Simulation summary

At the DFT (r2SCAN) level, WPdB (Cmcm) shows a V_zz at the B nucleus of 0.26 ×10²¹ V/m², an EFG asymmetry parameter η at the B site of 0.50, a magnitude of e²qQ/h at the B site of 0.253 MHz and a frequency of the uppermost B NQR line of 0.131 MHz.

According to DFT (r2SCAN), Ca3AgSn3 (C2/m) has a V_zz at the Ag nucleus of 5.96 ×10²¹ V/m² and an EFG asymmetry parameter η at the Ag site of 0.52.

According to DFT (r2SCAN), Ti12Ga3Ge (Pmmm) has a V_zz at the Ge nucleus of -1.35 ×10²¹ V/m², an EFG asymmetry parameter η at the Ge site of 0.17, a magnitude of e²qQ/h at the Ge site of 6.38 MHz and a frequency of the uppermost Ge NQR line of 1.06 MHz.

According to r2SCAN+rVV10, C32H32N2O2 (P-1) has a V_zz at the O nucleus of 16.4 ×10²¹ V/m², an EFG asymmetry parameter η at the O site of 0.63, a magnitude of e²qQ/h at the O site of 10.2 MHz, a frequency of the uppermost O NQR line of 2.86 MHz, a V_zz at the N nucleus of -7.69 ×10²¹ V/m² and an EFG asymmetry parameter η at the N site of 0.11.